Simulation summary

Compound, Symmetry, System, Functional, Remark, Total magnetization of the cell [μ_B], Maximum site-projected spin moment [μ_B]
β-YDS, -, "neutral Si vacancy, supercell of 33 atoms", PBE, -, 4, 0.906
WMoSe4, P-3m1, "In substituting for Mo, 1 in 6", LDA, doubtful, 0.384, 0.100
Mn2ZrSnO6, No. 146, "Bi incorporated on the Sn sublattice, substitution level 1/4", PBE+U, -, 1, 4.620
Mg4ZnO5, I4/m, "Li substituting for Zn, 1 in 4", HSE06, doubtful, 0.250, 0.159
ZrSnS2Se2, Pm, "As substituting for Se (next to 2 Sn and 1 Zr), 1 in 8", PBE+D3(BJ), doubtful, 0.184, 0.043
scheelite-type barium tungstate, No. 88, "neutral Cu interstitial, supercell of 24 atoms", LDA+U, doubtful, 0.482, 0.126
half-Heusler ScPtSb, F-43m, "Fe substituting for Pt, 1 in 8", PBEsol, doubtful, 0.295, 0.204
Al2AsSb, P-4m2, "neutral Al vacancy (next to 4 As), 32-atom cell", SCAN, doubtful, 0.259, 0.037
sulvanite Cu3NbS4, P-43m, "neutral Nb-on-Cu antisite, 32-atom cell", PBEsol, -, 1.931, 0.732
GeSiO4, I-4, "In substituting for Si, under +2.25% of biaxial strain in the (001) plane, 1 in 4", r2SCAN, -, 1, 0.169
SiGe5N8, Pm, "C substituting for N (site 5 of 8), 1 in 16", AM05, -, 0.999, 0.374
Hf3ZrO8, No. 25, "Ta incorporated on the Hf sublattice (site 2 of 2), substitution level 1/6", PBE, -, 0.978, 0.652